Formula  Symmetry  Method  Result
delafossite CuGaO2  No. 166  Boltzmann equation in r2SCAN+U  share of the lattice thermal conductivity that is tunnelling between modes at 300 K by the Boltzmann equation in r2SCAN+U 0.52 %; ratio of the best direction's lattice thermal conductivity to the worst's at 300 K by the Boltzmann equation in r2SCAN+U 1.74; lattice thermal conductivity in its worst direction at 300 K by the Boltzmann equation in r2SCAN+U 23.47 W/(m K); mean width of the phonons, as a share of their frequency, in r2SCAN+U at 300 K 1.9 %; mean lattice thermal conductivity in r2SCAN+U at 300 K 29.25 W/(m K)
LiNiNbO4  P4322  Boltzmann equation in r2SCAN+U  share of the lattice thermal conductivity that is tunnelling between modes at 300 K by the Boltzmann equation in r2SCAN+U 11.70 %; mean width of the phonons, as a share of their frequency, at 300 K by the Boltzmann equation in r2SCAN+U 4.37 %
YMoO3  No. 62  Boltzmann equation in r2SCAN+U  share of the lattice thermal conductivity that is tunnelling between modes at 300 K by the Boltzmann equation in r2SCAN+U 29.49 %; mean width of the phonons, as a share of their frequency, at 300 K by the Boltzmann equation in r2SCAN+U 6.48 %
KFePtO4  No. 11  Boltzmann equation in r2SCAN+U  share of the lattice thermal conductivity that is tunnelling between modes at 300 K by the Boltzmann equation in r2SCAN+U 3.04 %; mean width of the phonons, as a share of their frequency, in r2SCAN+U at 300 K 1.5 %
Ni3O4  No. 65  Boltzmann equation in r2SCAN+U  share of the lattice thermal conductivity that is tunnelling between modes at 300 K by the Boltzmann equation in r2SCAN+U 1.06 %; mean width of the phonons, as a share of their frequency, in r2SCAN+U at 300 K 1.1 %